Computed values

At the r2SCAN+rVV10 level, barium tin telluride (BaSn5Te7) [Cmcm] shows a mean Bader effective charge Q_B of Ba of 1.39 e, a mean Bader effective charge Q_B of Sn of 0.73 e and a mean Bader effective charge Q_B of Te of -0.72 e.
According to DFT (r2SCAN), Li3SbS3 [Pna21] has a mean onsite force constant of the lithium atoms of 37 N/m, a mean onsite force constant of the antimony atoms of 179 N/m and a mean onsite force constant of the sulfur atoms of 100 N/m.
According to r2SCAN+rVV10, K2HgSnI6 [R3] has a mean Bader effective charge Q_B of K of 0.84 e, a mean Bader effective charge Q_B of Hg of 0.46 e, a mean Bader effective charge Q_B of Sn of 0.95 e and a mean Bader effective charge Q_B of I of -0.52 e.
According to DFT (r2SCAN), tetragonal LaOCl [P4/nmm] (at 600 K) has a lattice thermal conductivity κ_L in the a direction of 3.4 W/(m K), a κ_lat (b axis) of 3.4 W/(m K) and a κ_lat (c axis) of 1.1 W/(m K).
According to r2SCAN+U, YFe2CmO6 [Pmc21] has a V_zz at the Y nucleus of -7.10 ×10²¹ V/m², an asymmetry parameter of the electric field gradient at Y of 0.46, a V_zz at the Fe nucleus of 1.22 ×10²¹ V/m² and an asymmetry parameter of the electric field gradient at Fe of 0.87.
At the r2SCAN+rVV10 level, sulphotsumoite (Bi3Te2S) shows a Bi 6s orbital occupancy per atom of 1.9, an occupied Bi 6s band center relative to the Fermi level of -11.30 eV, a Bi 6p orbital occupancy per atom of 2.7, a Te 5s orbital occupancy per atom of 1.9, an occupied Te 5s band center relative to the Fermi level of -11.60 eV and a Te 5p orbital occupancy per atom of 4.4.
At the DFT (r2SCAN) level, NbRhPdPt [I-4m2] shows an elastic shear modulus of 104 GPa, an elastic modulus (E) of 274 GPa, a Poisson's ratio σ of 0.32, a theoretical density of 13.6 g/cm³, a K of 252 GPa and an A_U of 0.85.
At the r2SCAN + spin-orbit coupling level, bismuth chromium selenide (BiCrSe3) [P21/m] shows a MAE per unit volume of 0.28 MJ/m³, a magnetocrystalline anisotropy (MCA) of 0.22 meV per magnetic atom, an anisotropy field B_a of 2.6 T, a κ (magnetic hardness) of 2.14, a theoretical maximum energy product of 16 kJ/m³ and a spin magnetization μ₀M of 0.28 T.
According to r2SCAN+D3(BJ), ordered Zr0.5Ti0.5Se2 [P2/m] (+1.5% biaxial strain in the (100) plane) has an energy relative to the unstrained structure of 4.479 meV per atom and a direction-averaged in-plane stress σ_ip (positive for tension) of 2.008 GPa.
At the hybrid DFT (HSE06) level, TaNi2Ag [P4/mmm] (on the lattice of VNi2Ag) (remark: without LO-TO splitting) shows an ω_max(Γ) of 275 cm-1.
According to DFT (r2SCAN), lithium iron oxide (Li8Fe4O11) [P1] has a theoretical density of 3.62 g/cm³, a formation energy with respect to competing phases of 31 meV per atom and a cohesive energy of 4.61 eV atom⁻¹.
According to r2SCAN with HSE06 band edges, the hydrogen interstitial in defect chalcopyrite Ga2ZnS4 [I-4] (in the growth that favours it most) has a midgap formation energy of 1.31 eV.
At the r2SCAN+rVV10 level, the (110) face of silver manganese aluminum selenide (Ag2MnAlSe4) [I-4] (terminated by half a layer of Se over Se and AgMn) shows an E_vac − E_F of 5.77 eV.
According to r2SCAN and r2SCAN+rVV10, SrGeSe2 [Pmc21] has a highest longitudinal-optic (LO) polar mode frequency of 265 cm-1.
At the r2SCAN+U level, MgMnInO4 [P4122] (at 600 K) shows a size of cubic forces relative to harmonic forces in per cent for classical thermal motion of 23, a four-phonon percentage of the total scattering rate of heat-carrying phonons of 7 and a percentage contribution of tunneling to thermal conductivity of 13.
At the r2SCAN+rVV10 level, cesium zinc oxide (Cs4ZnO3) [P21/c] shows an avg. Bader vol. (Cs) of 34.0 Å3, an avg. Bader vol. (Zn) of 13.7 Å3 and an avg. Bader vol. (O) of 18.2 Å3.
According to r2SCAN+rVV10, C7H4FeN2O6 [Pna21] has a Néel temperature of 8.7 K, a mean-field transition temperature T_MF of 52 K, a Weiss temperature θ_W of -52 K, a total magnon bandwidth W_mag of 6.8 meV, a maximum magnon velocity v_max of 4.5 km s⁻¹ and a lowest magnon propagation speed of 0.29 km s⁻¹.
According to HSE06+D3, ScSbTe3 [P3m1] has a calculated E_g^dir of 0.88 eV, a theoretical density of 6.20 g/cm³ and a formation energy with respect to competing phases of 28 meV per atom.
According to r2SCAN+rVV10, lithium barium iodide (Li2BaI4) [I-42d] has an energy above the convex hull of 39 meV per atom, a cohesive energy of 3.25 eV atom⁻¹, a theoretical density of 4.17 g/cm³ and an energy of formation including the spin-orbit interaction of -1.623 eV atom⁻¹.
At the hybrid DFT (HSE06) level, HfCdZn intermetallic [P4/nmm] (on the lattice of HfAgZn) shows a calculated VBM–CBM gap of 0.00 eV.
At the SevenNet-l3i5 (machine-learned potential) level, Sn2K4Ge2As2SbP [Cm] (1 + 1 superlattice) shows an enthalpy of formation of -0.34 eV atom⁻¹.
According to DFT (r2SCAN), potassium lithium plutonium oxide (K3LiPu2O9) [P-3m1] has a calculated E_g^dir of 1.56 eV and a calculated SOC-corrected band gap of 1.16 eV.
At the r2SCAN+rVV10 level, the WP2(010)/Cu2HgSiTe4(001) interface shows a minimum interfacial distance of 2.23 angstrom and an interfacial dipole shift of 0.65 eV.
According to r2SCAN+rVV10, CdTe3 [Cc] has a K_0 of 25 GPa.
At the DFT (r2SCAN) level, TiP4O12 [C2/c] shows an electron effective mass along the c axis of 3.1 m0 and a m_e* along b of 4.3 m0.
At the r2SCAN + spin-orbit coupling level, holes in Cu2SiO3 [Imm2] (remark: The undoped crystal's own electrons and holes change the coefficient by 10 μV/K or more up to 10¹⁸ per cm³ at 600 K and up to 10¹⁹ at 900 K, and the second set's often at heavier doping and lower temperature too. Those values, of which some even have their sign reversed, hang on the gap, and on giving electrons and holes the same relaxation time. r2SCAN usually makes a gap too narrow. HSE06 gives these bands a gap of 2.34 eV; The holes are so heavy that they may hop rather than move in bands, which the calculation assumes) shows a maximum PF/τ at room temperature of 16 ×10¹⁰ W/(m K² s), a maximum PF/τ at 600 K of 22 ×10¹⁰ W/(m K² s) and a maximum PF/τ at 900 K of 20 ×10¹⁰ W/(m K² s).
According to r2SCAN+rVV10, C15H10ClN3O5 [P-1] has an effective mass of electrons along the crystallographic a axis of 2.9 m0 and an effective electron mass at 10° to the [01−1] direction of 43 m0.
According to HSE06 + spin-orbit coupling, holes in the valence band of cadmium zinc oxide (Cd5ZnO6) [C2/m] has an absolute Seebeck coefficient S(T = 900 K) at doping level N = 1e+18 cm⁻³ of 537 μV K⁻¹, an absolute Seebeck coefficient S(T = 900 K) at doping level N = 1e+19 cm⁻³ of 656 μV K⁻¹, an absolute Seebeck coefficient S(T = 900 K) at doping level N = 1e+20 cm⁻³ of 462 μV K⁻¹ and an absolute Seebeck coefficient S(T = 900 K) at doping level N = 1e+21 cm⁻³ of 265 μV K⁻¹.
At the DFT (r2SCAN) level, tantalum phosphide (Ta5P4) [I4/m] shows a shortest Ta–P distance of 2.54 angstrom.
At the DFT (r2SCAN) level, YGe2TaO8 [I-4m2] shows an a-axis lattice constant of 6.770 angstrom, a unit-cell edge length c of 6.211 angstrom, a theoretical density of 6.336 g/cm³ and a mean nearest-neighbor separation of 1.815 angstrom.
According to r2SCAN + spin-orbit coupling, Co7Ni2Ir [C2/m] has a spin magnetization μ₀M of 1.58 T.
According to DFT (r2SCAN), TiNiCu intermetallic [I4mm] has a Ni quadrupolar coupling constant C_Q (absolute value) of 9.86 MHz, a highest Ni NQR frequency of 4.93 MHz, a V_zz at the Cu nucleus of -1.68 ×10²¹ V/m², an asymmetry parameter of the electric field gradient at Cu of 0.00, a Cu quadrupolar coupling constant C_Q (absolute value) of 8.93 MHz and a highest Cu NQR frequency of 4.46 MHz.